DFT results

[r2SCAN+SOC] RaCd2Sb2 [P-3m1], Au substituting for Cd, 1 in 12 (remark: doubtful: it includes the strain energy of another functional's geometry): substitution energy E_sub = 0.6 eV
[r2SCAN+rVV10] Ba8Rh3Se [R-3m]: single-layer strain on separation from the parent crystal = 0.2 %, repeat distance per layer in the bulk = 7.22 angstrom, shortest interatomic distance between layers = 4.74 angstrom
[r2SCAN+rVV10] CuAuGeSe3 [P4/nmm]: net magnetic moment μ = 0.0 μ_B/atom
[DFT (r2SCAN)] V2IrC [P63/mmc]: real dielectric function ε_1(633 nm) = -6.0, imaginary part of the dielectric function at 633 nm = 49